DFT results

r²SCAN predicts that Ag2PdCl6 [#58] has a volume of the conventional unit cell of 437.0 Å³ and a number of atoms in the cell of 18.
GGA-PBEsol predicts that Sr2HfTiO6 [#123] has a volume of the conventional unit cell of 127.8 Å³, a number of atoms in the cell of 10 and a volume per atom of 12.78 Å³.
r²SCAN gives TaMn2C2 [#166] a volume of the conventional unit cell (hexagonal axes) of 162.4 Å³ and a number of atoms in the cell of 15.
SevenNet-l3i5 (machine-learned potential) predicts that PtAu15 [#187] has a volume of the conventional unit cell (Z = 1) of 287.4 Å³.
SevenNet-l3i5 (machine-learned potential) gives Fe3Li3Se4 [Cm] (remark: doubtful: it relaxed to a cell whose proportions differ from the given one's by over 8%) a volume of the conventional unit cell (20 atoms) of 389.0 Å³.
r²SCAN predicts that CuPb5 [#123] has a volume of the conventional unit cell of 166.6 Å³, a number of atoms in the cell of 6 and a volume per atom of 27.77 Å³.
r²SCAN+D4 predicts that C6H14N2O10 [#2] has a volume of the conventional unit cell of 263.2 Å³ and a number of atoms in the cell of 32.
LDA gives GeSi2 [P3m1] a volume of the conventional unit cell (12 atoms) of 242.7 Å³.
HSE06 predicts that Ba3ScAlO6 [#63] has a volume of the conventional unit cell of 686.7 Å³ and a number of atoms in the cell of 44.
r²SCAN predicts that Li6CaCu [#123] has a volume of the conventional unit cell of 167.8 Å³ and a number of atoms in the cell of 8.
GGA-PBEsol gives Mg3Cd4SeTe6 [#8] a volume of the conventional unit cell of 920.3 Å³, a number of formula units Z of 2 and a volume per atom of 32.87 Å³.
B3LYP gives Yb-211 (BaYb2CuO5) a volume of the conventional unit cell of 494.6 Å³ and a number of formula units Z of 4.
r²SCAN+rVV10 gives BaAg2SiTe2Se2 [C2] a volume of the conventional unit cell of 455.4 Å³ and a number of formula units Z of 2.
r²SCAN+SOC predicts that MoAl4 [R-3m] has a volume of the conventional unit cell (hexagonal axes, Z = 3) of 237.8 Å³ and a volume per atom of 15.85 Å³.
r²SCAN+rVV10 predicts that BaRhAgSb2 [#129] has a volume of the conventional unit cell of 245.7 Å³, a number of formula units Z of 2 and a volume per atom of 24.57 Å³.
PBE+D3(BJ) predicts that antimony sulfide [#62] has a volume of the conventional unit cell of 468.1 Å³, a number of atoms in the cell of 20 and a volume per atom of 23.40 Å³.
GGA-PBE predicts that dicobalt phosphide [#225] has a volume of the conventional unit cell (12 atoms) of 138.2 Å³.
r²SCAN+rVV10 predicts that InSbTe3 [R3m] has a volume of the conventional unit cell (hexagonal axes) of 481.8 Å³ and a number of formula units Z of 3.
PET-OMAD-S (machine-learned potential) predicts that Hf5CN4 [#166] has a volume of the conventional unit cell (hexagonal axes, 30 atoms) of 346.4 Å³.
PET-OMAD-S (machine-learned potential) predicts that lithium indium selenide [#140] has a volume of the conventional unit cell of 363.5 Å³ and a number of formula units Z of 4.
r²SCAN+rVV10 gives BaH2At [#69] a volume of the conventional unit cell (Z = 8) of 857.3 Å³ and a volume per atom of 26.79 Å³.
r²SCAN+rVV10 gives Rb2TeSe4 [#12] a volume of the conventional unit cell of 446.0 Å³ and a number of formula units Z of 2.
rev-vdW-DF2 gives tin monoselenide [#11] a volume of the conventional unit cell of 107.1 Å³, a number of formula units Z of 2 and a volume per atom of 26.78 Å³.
r²SCAN gives Y3Ni6Ge2 [#229] a volume of the conventional unit cell of 683.8 Å³ and a number of atoms in the cell of 44.
rVV10 predicts that W3SSe5 [#156] has a volume of the conventional unit cell (9 atoms) of 187.9 Å³ and a volume per atom of 20.87 Å³.
GGA-PBEsol gives Co2Fe7 [#162] (remark: doubtful: the cells may be in different spin or electronic states, so their differences needn't come from the stated change) a volume of the conventional unit cell (9 atoms) of 88.77 Å³ and a volume per atom of 9.863 Å³.
r²SCAN gives TlTiS2 [#194] a volume of the conventional unit cell (8 atoms) of 171.4 Å³.
LDA gives Hf2GeSiO8 [C2/m] a volume of the conventional unit cell (24 atoms) of 248.2 Å³.
r²SCAN gives SrYIr4 [#216] a volume of the conventional unit cell of 441.1 Å³, a number of atoms in the cell of 24 and a volume per atom of 18.38 Å³.
r²SCAN predicts that LaAu4Pb3 [#123] has a volume of the conventional unit cell of 205.9 Å³ and a number of formula units Z of 1.
LDA gives ScNiAl2 [#63] a volume of the conventional unit cell (16 atoms) of 241.6 Å³ and a volume per atom of 15.10 Å³.
GGA-PBEsol predicts that monoclinic wolframite-type copper(II) tungstate (remark: not the ground state) has a volume of the conventional unit cell of 128.3 Å³, a number of atoms in the cell of 12 and a volume per atom of 10.69 Å³.